{"formula": "K4CaU3O12", "sg": "Im-3m", "xc": "r2SCAN shifted to the HSE06 gap+SOC", "photon energy hν at the 10 per micron onset of direct absorption [eV]": 4.33, "direct contribution to the absorption coefficient at 589 nm [per μm]": 0.00, "limiting efficiency of a 0.5-micrometre-thick solar cell based on the direct absorption spectrum [%]": 0.9}
{"formula": "Lu2O4Zn", "sg": "Fd-3m", "xc": "r2SCAN shifted to the HSE06 gap", "photon energy hν at the 10 per micron onset of direct absorption [eV]": 6.06, "direct contribution to the absorption coefficient at 589 nm [per μm]": 0.00, "limiting efficiency of a 0.5-micrometre-thick solar cell based on the direct absorption spectrum [%]": 0.0}
{"formula": "fluorite-type F2Ra", "xc": "r2SCAN shifted to the HSE06 gap+SOC", "photon energy hν at the 10 per micron onset of direct absorption [eV]": 8.65, "direct contribution to the absorption coefficient at 589 nm [per μm]": 0.00, "limiting efficiency of a 0.5-micrometre-thick solar cell based on the direct absorption spectrum [%]": 0.0}
{"formula": "NaPaF6", "sg": "Fm-3m", "xc": "r2SCAN shifted to the HSE06 gap", "photon energy hν at the 10 per micron onset of direct absorption [eV]": 7.91, "direct contribution to the absorption coefficient at 589 nm [per μm]": 0.00, "limiting efficiency of a 0.5-micrometre-thick solar cell based on the direct absorption spectrum [%]": 0.0}
{"formula": "Ac2O7Zr2", "sg": "Fd-3m", "xc": "r2SCAN shifted to the HSE06 gap", "photon energy hν at the 10 per micron onset of direct absorption [eV]": 6.33, "direct contribution to the absorption coefficient at 589 nm [per μm]": 0.00, "limiting efficiency of a 0.5-micrometre-thick solar cell based on the direct absorption spectrum [%]": 0.0}
{"formula": "MnO6Ra2Th", "sg": "Fm-3m", "xc": "r2SCAN+U shifted to the HSE06 gap", "photon energy hν at the 10 per micron onset of direct absorption [eV]": 3.84, "direct contribution to the absorption coefficient at 589 nm [per μm]": 0.00, "limiting efficiency of a 0.5-micrometre-thick solar cell based on the direct absorption spectrum [%]": 0.2}
{"formula": "Na6MnBr6Cl2", "sg": "Fm-3m", "xc": "r2SCAN+U+rVV10 shifted to the HSE06 gap", "photon energy hν at the 10 per micron onset of direct absorption [eV]": 5.89, "direct contribution to the absorption coefficient at 589 nm [per μm]": 0.00, "limiting efficiency of a 0.5-micrometre-thick solar cell based on the direct absorption spectrum [%]": 0.0}
{"formula": "Cl8MgRb6", "sg": "Fm-3m", "xc": "r2SCAN+rVV10 shifted to the HSE06 gap", "photon energy hν at the 10 per micron onset of direct absorption [eV]": 7.39, "direct contribution to the absorption coefficient at 589 nm [per μm]": 0.00, "limiting efficiency of a 0.5-micrometre-thick solar cell based on the direct absorption spectrum [%]": 0.0}
{"formula": "C36H22F10", "sg": "P-1", "xc": "r2SCAN+rVV10 shifted to the HSE06 gap", "photon energy hν at the 10 per micron onset of direct absorption [eV]": 2.32, "limiting efficiency of a 0.5-micrometre-thick solar cell based on the direct absorption spectrum [%]": 18.2}
{"formula": "elpasolite Cs2CuF6K", "xc": "r2SCAN shifted to the HSE06 gap", "photon energy hν at the 10 per micron onset of direct absorption [eV]": 4.35, "direct contribution to the absorption coefficient at 589 nm [per μm]": 0.00, "limiting efficiency of a 0.5-micrometre-thick solar cell based on the direct absorption spectrum [%]": 0.0}
{"formula": "Na6CdF8", "sg": "Fm-3m", "xc": "r2SCAN shifted to the HSE06 gap", "photon energy hν at the 10 per micron onset of direct absorption [eV]": 8.12, "direct contribution to the absorption coefficient at 589 nm [per μm]": 0.00, "limiting efficiency of a 0.5-micrometre-thick solar cell based on the direct absorption spectrum [%]": 0.0}
{"formula": "K2NpO6Th", "sg": "Fm-3m", "xc": "r2SCAN shifted to the HSE06 gap", "photon energy hν at the 10 per micron onset of direct absorption [eV]": 4.86, "direct contribution to the absorption coefficient at 589 nm [per μm]": 0.00, "limiting efficiency of a 0.5-micrometre-thick solar cell based on the direct absorption spectrum [%]": 0.0}
{"formula": "Np3O12Rb4Y", "sg": "Im-3m", "xc": "r2SCAN shifted to the HSE06 gap", "photon energy hν at the 10 per micron onset of direct absorption [eV]": 3.17, "direct contribution to the absorption coefficient at 589 nm [per μm]": 0.00, "limiting efficiency of a 0.5-micrometre-thick solar cell based on the direct absorption spectrum [%]": 4.9}
{"formula": "AgAlF6Fr2", "sg": "Fm-3m", "xc": "r2SCAN shifted to the HSE06 gap", "photon energy hν at the 10 per micron onset of direct absorption [eV]": 7.41, "direct contribution to the absorption coefficient at 589 nm [per μm]": 0.00, "limiting efficiency of a 0.5-micrometre-thick solar cell based on the direct absorption spectrum [%]": 0.0}
{"formula": "cubic double perovskite CdO6Sr2W", "sg": "Fm-3m", "xc": "r2SCAN shifted to the HSE06 gap", "photon energy hν at the 10 per micron onset of direct absorption [eV]": 4.78, "direct contribution to the absorption coefficient at 589 nm [per μm]": 0.00, "limiting efficiency of a 0.5-micrometre-thick solar cell based on the direct absorption spectrum [%]": 0.0}
{"formula": "rock-salt SrO", "sg": "Fm-3m", "xc": "r2SCAN shifted to the HSE06 gap", "photon energy hν at the 10 per micron onset of direct absorption [eV]": 5.20, "direct contribution to the absorption coefficient at 589 nm [per μm]": 0.00, "limiting efficiency of a 0.5-micrometre-thick solar cell based on the direct absorption spectrum [%]": 0.0}
{"formula": "K2O6PbU", "sg": "Fm-3m", "xc": "r2SCAN shifted to the HSE06 gap", "photon energy hν at the 10 per micron onset of direct absorption [eV]": 3.47, "direct contribution to the absorption coefficient at 589 nm [per μm]": 0.00, "limiting efficiency of a 0.5-micrometre-thick solar cell based on the direct absorption spectrum [%]": 2.9}
{"formula": "Ag2F5H2", "sg": "C2/m", "xc": "r2SCAN shifted to the HSE06 gap", "photon energy hν at the 10 per micron onset of direct absorption [eV]": 0.84, "limiting efficiency of a 0.5-micrometre-thick solar cell based on the direct absorption spectrum [%]": 15.3}
{"formula": "Ra2MgUO6", "sg": "Fm-3m", "xc": "r2SCAN shifted to the HSE06 gap", "photon energy hν at the 10 per micron onset of direct absorption [eV]": 4.75, "direct contribution to the absorption coefficient at 589 nm [per μm]": 0.00, "limiting efficiency of a 0.5-micrometre-thick solar cell based on the direct absorption spectrum [%]": 0.1}
{"formula": "Cl6K2Si", "sg": "Fm-3m", "xc": "r2SCAN+rVV10 shifted to the HSE06 gap", "photon energy hν at the 10 per micron onset of direct absorption [eV]": 8.03, "direct contribution to the absorption coefficient at 589 nm [per μm]": 0.00, "limiting efficiency of a 0.5-micrometre-thick solar cell based on the direct absorption spectrum [%]": 0.0}
{"formula": "Ba2O6ScU", "sg": "Fm-3m", "xc": "r2SCAN+U shifted to the HSE06 gap", "photon energy hν at the 10 per micron onset of direct absorption [eV]": 5.53, "direct contribution to the absorption coefficient at 589 nm [per μm]": 0.00, "limiting efficiency of a 0.5-micrometre-thick solar cell based on the direct absorption spectrum [%]": 0.0}
{"formula": "F6K2MnZn", "sg": "Fm-3m", "xc": "r2SCAN+U shifted to the HSE06 gap", "photon energy hν at the 10 per micron onset of direct absorption [eV]": 7.11, "direct contribution to the absorption coefficient at 589 nm [per μm]": 0.00, "limiting efficiency of a 0.5-micrometre-thick solar cell based on the direct absorption spectrum [%]": 0.0}